Task: estimate the DFT-r2SCAN result for CoTh2 [C2/m].
Answer: DOS at the Fermi level (SOC included) 0.88 per eV per atom

Task: estimate the DFT-r2SCAN result for Cu7Rh [Fm-3m].
Answer: plasma energy ħω_p 5.41 eV, root-mean-square Fermi velocity 5.33 ×10⁵ m/s and electrical resistivity times electron MFP 9.92 ×10⁻¹⁶ Ω m²

Task: estimate the HSE06 with spin–orbit coupling result for the Ge0.96875Si0.03125–AlP0.4375As0.5625 heterointerface, pseudomorphic on GaAs(110).
Answer: barrier height for holes going from the first layer to the second layer 1.388 eV, theoretical E_g(first layer) 0.720 eV and theoretical E_g(second layer) 1.989 eV

Q: What does vdW-DF2 give for CsHSe [I4mm]?
A: The lowest zone-center optical phonon frequency (negative if imaginary) is 67.12 cm-1.